First-principles data

MACE-MPA-0 (machine-learned potential) gives Al3 N7 Sc3 Y1 (I4mm, tetragonal) a cell volume (Z = 2) of 307.8 Å³. r²SCAN gives Ba1 Ga2 In2 (I4/mmm, tetragonal) a cell volume (10 atoms) of 259.0 Å³ and a volume per atom of 25.90 Å³. r²SCAN predicts that Ba1 Cu2 P4 (Fddd, orthorhombic) has a volume of the unit cell of 1051 Å³, a number of atoms in the cell of 56 and a volume per atom of 18.77 Å³. B3LYP predicts that Cd1 Cs1 Dy1 Se3 (Cmcm, orthorhombic) has a volume of the unit cell (Z = 4) of 824.4 Å³ and a volume per atom of 34.35 Å³. r²SCAN gives Ag1 Ca3 Si3 (C2/m, monoclinic) a conventional cell volume (28 atoms) of 631.7 Å³ and a volume per atom of 22.56 Å³. optB86b-vdW gives I1 Mg1 Na2 Sb1 (P4/nmm, tetragonal) a unit cell volume (10 atoms) of 299.3 Å³. PBE predicts that B6 La2 Pt9 (R-3m, rhombohedral) has a unit cell volume (hexagonal axes) of 772.6 Å³ and a number of formula units Z of 3. BEEF-vdW gives Hf1 Mo3 N4 (I4/mmm, tetragonal) a unit cell volume (16 atoms) of 170.2 Å³. PET-OMat-S (machine-learned potential) predicts that Cr1 Li1 S2 (P-3m1, trigonal) (remark: not the ground state) has a unit cell volume of 63.41 Å³ and a number of formula units Z of 1. PBEsol gives zincblende CdS a cell volume V (8 atoms) of 197.6 Å³. PET-OMat-S (machine-learned potential) predicts that Br6 K2 Os1 (Fm-3m, cubic) has a volume of the conventional unit cell (Z = 4) of 1173 Å³. r²SCAN predicts that Ba1 C1 N2 (Pnnm, orthorhombic) has a cell volume of 155.0 Å³ and a number of formula units Z of 2. PBE predicts that Hg1 Mg1 Te2 (P3m1, trigonal) has a volume of the conventional unit cell (4 atoms) of 143.8 Å³. PBEsol gives C1 N2 Zr8 (C2/m, monoclinic) a conventional cell volume of 382.9 Å³ and a number of formula units Z of 2. r²SCAN predicts that PbCl2-type BaBr2 has a volume of the unit cell of 418.4 Å³ and a number of atoms in the cell of 12. r2SCAN+rVV10 gives Bi1 Li1 Na1 Tl1 (F-43m, cubic) a cell volume V (Z = 4) of 398.2 Å³. vdW-DF2 gives rhombohedral Bi2Se3 (R-3m) a volume of the conventional unit cell (hexagonal axes, Z = 3) of 495.9 Å³. PBEsol gives Bi2 Cs1 Li4 Na1 (P3m1, trigonal) a volume of the unit cell of 243.8 Å³ and a number of formula units Z of 1. PBE predicts that YReIr2Si2 (Cmmm) has a volume of the unit cell (12 atoms) of 199.1 Å³. r²SCAN gives Ce1 Pt1 Si1 (Imm2, orthorhombic) a unit cell volume of 240.0 Å³ and a number of atoms in the cell of 12. r2SCAN+U gives Li1 Mg12 Ni4 O18 Tc1 (P4/nmm, tetragonal) a unit cell volume of 670.3 Å³ and a number of atoms in the cell of 72. r²SCAN gives In1 Mo1 Zr2 (Fm-3m, cubic) a cell volume (Z = 4) of 325.3 Å³. PBEsol predicts that HfZrSi2O8 (I-4m2) has a conventional cell volume of 261.4 Å³, a number of atoms in the cell of 24 and a volume per atom of 10.89 Å³. r²SCAN predicts that BiInO3 (Pna21) has a cell volume V (Z = 4) of 283.6 Å³. PBEsol predicts that Au has a unit cell volume (4 atoms) of 67.95 Å³ and a volume per atom of 16.99 Å³. r2SCAN+U predicts that Sr2LaWO6 (P-1) has a volume of the unit cell of 300.2 Å³ and a number of atoms in the cell of 20. PBE predicts that B1 In1 N2 (P-6m2, hexagonal) has a unit cell volume (Z = 1) of 47.72 Å³ and a volume per atom of 11.93 Å³. PBEsol predicts that InGaNAs (P3m1) has a conventional cell volume of 151.1 Å³ and a number of formula units Z of 2. PBEsol predicts that Ir2CuAl4 (R-3m) has a cell volume V (hexagonal axes) of 305.7 Å³ and a number of formula units Z of 3. r²SCAN predicts that Si8 Ta1 W3 (P4/mmm, tetragonal) has a cell volume V (12 atoms) of 163.9 Å³. HSE06 predicts that tetragonal perovskite BaTiO3 has a unit-cell volume (Z = 1) of 64.55 Å³ and a volume per atom of 12.91 Å³. r2SCANh predicts that F6 Ni1 Pt1 (R-3, rhombohedral) has a unit cell volume (hexagonal axes) of 285.5 Å³, a number of formula units Z of 3 and a volume per atom of 11.90 Å³.